First-principles data

When BiGaNi2Zr2 (I-42d, tetragonal) is calculated with r2SCAN, the stiffness matrix element C11 is 239 GPa, the stiffness matrix element C12 is 73.1 GPa, the stiffness matrix element C13 is 70.8 GPa, the stiffness matrix element C33 is 235 GPa, the stiffness matrix element C44 is 68.9 GPa and the stiffness matrix element C66 is 69.9 GPa. We ran r2SCAN on RuPt2Au (R-3m) and found that its stiffness matrix element C11 is 383 GPa, its stiffness matrix element C12 is 195 GPa, its stiffness matrix element C13 is 169 GPa, its stiffness matrix element C33 is 334 GPa, its stiffness matrix element C44 is 47.0 GPa and its stiffness matrix element C14 is 10.2 GPa. When AgMgCa3 (P21/m, monoclinic) is calculated with r2SCAN, the stiffness matrix element C46 is 1.6 GPa. We ran r2SCAN+rVV10 on C15H23NO5 (P1, triclinic) and found that its stiffness matrix element C11 is 26.7 GPa, its stiffness matrix element C12 is 11.4 GPa, its stiffness matrix element C13 is 9.4 GPa, its stiffness matrix element C22 is 22.1 GPa, its stiffness matrix element C23 is 10.6 GPa and its stiffness matrix element C33 is 21.8 GPa. When ZnInON (Pca21) is calculated with r2SCAN, the stiffness matrix element C44 is 42.1 GPa, the stiffness matrix element C55 is 46.3 GPa and the stiffness matrix element C66 is 47.4 GPa. We ran r2SCAN on Mn2ZnSe4 (Fd-3m, cubic) and found that its stiffness matrix element C11 is 78.0 GPa, its stiffness matrix element C12 is 63.6 GPa and its stiffness matrix element C44 is 34.3 GPa. We ran r2SCAN on Au5Ag2Pd4 (P-1, triclinic) and found that its stiffness matrix element C11 is 221 GPa, its stiffness matrix element C12 is 116 GPa, its stiffness matrix element C13 is 128 GPa, its stiffness matrix element C22 is 220 GPa, its stiffness matrix element C23 is 124 GPa and its stiffness matrix element C33 is 218 GPa. We ran r2SCAN on Al4Ag6Sr (P-6m2, hexagonal) and found that its stiffness matrix element C11 is 119 GPa, its stiffness matrix element C12 is 78.1 GPa, its stiffness matrix element C13 is 49.9 GPa, its stiffness matrix element C33 is 129 GPa and its stiffness matrix element C44 is 28.2 GPa. We ran r2SCAN+U on CrFeSr2O6 (P1, triclinic) and found that its stiffness matrix element C24 is -5.6 GPa, its stiffness matrix element C25 is 5.5 GPa, its stiffness matrix element C26 is 16.4 GPa, its stiffness matrix element C34 is -6.7 GPa, its stiffness matrix element C35 is 2.6 GPa and its stiffness matrix element C36 is 21.0 GPa. When V4TaSb4 (I4/m, tetragonal) is calculated with r2SCAN, the stiffness matrix element C11 is 99.9 GPa, the stiffness matrix element C12 is 53.5 GPa, the stiffness matrix element C13 is 18.9 GPa, the stiffness matrix element C33 is 107 GPa, the stiffness matrix element C44 is 58.5 GPa and the stiffness matrix element C66 is 71.6 GPa. We ran r2SCAN on LaMgPd2 (Pmmn) and found that its stiffness matrix element C11 is 116 GPa, its stiffness matrix element C12 is 46.6 GPa, its stiffness matrix element C13 is 53.8 GPa, its stiffness matrix element C22 is 111 GPa, its stiffness matrix element C23 is 50.2 GPa and its stiffness matrix element C33 is 102 GPa. We ran r2SCAN on Zn6PdBa (P4/mmm, tetragonal) (remark: elastically unstable) and found that its stiffness matrix element C11 is 101 GPa, its stiffness matrix element C12 is 28.0 GPa, its stiffness matrix element C13 is 51.3 GPa, its stiffness matrix element C33 is 78.5 GPa, its stiffness matrix element C44 is -9.2 GPa and its stiffness matrix element C66 is 2.2 GPa. When HfMoB2 (Amm2) is calculated with r2SCAN, the stiffness matrix element C44 is 218 GPa, the stiffness matrix element C55 is 201 GPa and the stiffness matrix element C66 is 233 GPa. We ran r2SCAN on CuAc4LiO8 (Cmmm, orthorhombic) and found that its stiffness matrix element C44 is 43.8 GPa, its stiffness matrix element C55 is 26.4 GPa and its stiffness matrix element C66 is 43.6 GPa. We ran r2SCAN on BaPt2O4 (I41/a) (remark: elastically unstable) and found that its stiffness matrix element C16 is 19.0 GPa. When IrCa2P2 (C2/m, monoclinic) is calculated with r2SCAN, the stiffness matrix element C46 is -6.2 GPa.